Compound & Symmetry & Case & Method & Result \\
\hline
CaCuAs & P63/mmc & - & derived from HSE06 under pressure (with r2SCAN's cells and pressures) & fall in the excess of the least direct HSE06 gap over the band gap for 1% more volume 52 meV \\
InVO4 (011)/K3Sb (10-10) stack & - & - & r2SCAN+rVV10 & work of separation 1.16 J/m²; shortest distance across 2.13 Å; interface dipole 2.71 eV \\
MgPt5Al2 & I4/mmm & - & DFT-r2SCAN & formation energy -0.92 eV per atom \\
BaAg2TiS4 & I222 & conduction-band electrons & HSE06+SOC & Seebeck coefficient at 600 K (doping 1e+18 per cm³) -657 μV/K; Seebeck coefficient at 600 K (doping 1e+19 per cm³) -459 μV/K; Seebeck coefficient at 600 K (doping 1e+20 per cm³) -269 μV/K; Seebeck coefficient at 600 K (doping 1e+21 per cm³) -124 μV/K \\